1. trigonal KErMgCl6 in P-31c: r2SCAN+rVV10 Mg–Cl nearest-neighbor distance 2.51 Å, Er–Cl nearest-neighbor distance 2.61 Å, K–Cl nearest-neighbor distance 3.08 Å
2. monoclinic Ti6MnGa3 in P21/m: r2SCAN meta-GGA Ti–Mn nearest-neighbor distance 2.53 Å, Ti–Ga nearest-neighbor distance 2.61 Å, shortest Ti–Ti bond length 2.73 Å
3. monoclinic Ba2Bi2Si4O13 in C2/c: r2SCAN meta-GGA Si–O nearest-neighbor distance 1.61 Å, Bi–O nearest-neighbor distance 2.17 Å, Ba–O nearest-neighbor distance 2.70 Å
4. BaCaGa2 in Cmcm: r2SCAN meta-GGA shortest Ga–Ga bond length 2.50 Å, Ca–Ga nearest-neighbor distance 3.14 Å, Ba–Ga nearest-neighbor distance 3.53 Å